DFT results

With PBEsol, we obtain for Ba3Pd2Ag7 [R-3m] a wavenumber of the lowest-lying optical phonon at the Brillouin zone centre (negative if imaginary) of 41.72 cm⁻¹. Calculations on GaInAg$_2$Te$_4$ [I$\bar{4}$, no. 82] with PBEsol yield a wavenumber of the lowest-lying optical phonon at the Brillouin zone centre (negative if imaginary) of 30.68 cm⁻¹, a directionally averaged lattice thermal conductivity κ$_L$ at 300 K of 2.519 W/(m·K), a basal-plane (⊥ c) lattice thermal conductivity at T = 300 K of 2.554 W/(m·K), a κ$_{ph}$ ∥ c at 300 K of 2.449 W/(m·K) and a κ$_l$,avg (300 K, no isotope scattering) of 2.530 W/(m·K). Calculations on SrGeCl [R$\bar{3}$m, no. 166] with PBEsol yield a wavenumber of the lowest-lying optical phonon at the Brillouin zone centre (negative if imaginary) of 57.16 cm⁻¹. Calculations on AlNi$_6$Zr [P4/mmm, no. 123] with PBEsol yield a wavenumber of the lowest-lying optical phonon at the Brillouin zone centre (negative if imaginary) of 143.4 cm⁻¹, an e-ph resistivity at 300 K (I ∥ ab) of 17.56 μΩ·cm, a phonon-limited resistivity along the c axis at 300 K of 21.01 μΩ·cm, a total EPC strength λ of 0.105 and an electronic mean free path at T = 300 K of 14.24 nm.